Computed values

r²SCAN run on CoBe2Al4 [Cmcm] finished: total spin moment per formula unit = 0.00 μB
PBE+rVV10L run on Mn3FeRu2As3 [#38] (remark: another spin order may be lower) finished: total spin moment = 12.28 μB/formula unit